Calculations on the (110) surface of Nb4Mn5Al in P4/mmm (4.3 Å film) with PBEsol+DMFT yield an electronic specific heat coefficient of 117.0 mJ/(mol K²).
Calculations on iron monoboride (FeB) in P-6m2, No. 187 with PBEsol+DMFT yield an electronic specific heat coefficient of 2.668 mJ/(mol K²). As measured, FeB (Pnma) has a Sommerfeld coefficient of 10.33 mJ/(mol K²).
With PBEsol+DMFT, we obtain for RhNi3Cu4 in I4/mmm (at 5 GPa) an electronic specific heat coefficient of 68.208 mJ/(mol K²).
Calculations on the Hf-Fe-Al compound HfFe2Al in Fm-3m, No. 225 (+1% uniaxial deformation along [110]) with PBEsol+DMFT yield an electronic specific heat coefficient of 25.824 mJ/(mol K²).
Calculations on the (10-10) surface of Nb-Cr-Fe compound Nb2CrFe3 in P63/mmc, No. 194 (4.2 Å thick film) with PBEsol+DMFT yield an electronic specific heat coefficient of 51.510 mJ/(mol K²).
Calculations on the Ta-Cr-Fe compound Ta2CrFe in Fm-3m, No. 225 with PBEsol+DMFT yield an electronic specific heat coefficient of 5.532 mJ/(mol K²).
With PBEsol+DMFT, we obtain for sodium lithium ruthenium oxide (NaLiRu2O6) in C2, No. 5 an electronic specific heat coefficient of 11.04 mJ/(mol K²).
With PBEsol+DMFT, we obtain for VW2Se4Te2 in P3m1, No. 156 an electronic specific heat coefficient of 25.425 mJ/(mol K²).
Calculations on magnesium titanium nitride (MgTi3N) in Pm-3m, No. 221 with PBEsol+DMFT yield an electronic specific heat coefficient of 8.855 mJ/(mol K²).
Calculations on MoRu4Cu in I422 with PBEsol+DMFT yield an electronic specific heat coefficient of 24.570 mJ/(mol K²).
Calculations on the (110) surface of L21 NbCo2Al (4.2 Å thick film) with PBEsol+DMFT yield an electronic specific heat coefficient of 12.736 mJ/(mol K²).
With PBEsol+DMFT, we obtain for the W-V compound W3V in P4/mmm, No. 123 an electronic specific heat coefficient of 3.860 mJ/(mol K²).
With PBEsol+DMFT, we obtain for WC-type vanadium monocarbide (VC) an electronic specific heat coefficient of 6.972 mJ/(mol K²). Measurements on VC (Fm-3m) find a Sommerfeld coefficient of 3.14 mJ/(mol K²) (nearly stoichiometric composition).
Calculations on the (10-10) surface of yttrium rhodium silicide (Y2Rh3Si) in P63/mmc, No. 194 (4.7 Å thick film) with PBEsol+DMFT yield an electronic specific heat coefficient of 15.516 mJ/(mol K²).
Calculations on NbMoW2Ru4Co8 in I4mm, No. 107 with PBEsol+DMFT yield an electronic specific heat coefficient of 37.02 mJ/(mol K²).
With PBEsol+DMFT, we obtain for nickel aluminum boride (NiAl2B2) in P4/mbm, No. 127 an electronic specific heat coefficient of 3.765 mJ/(mol K²).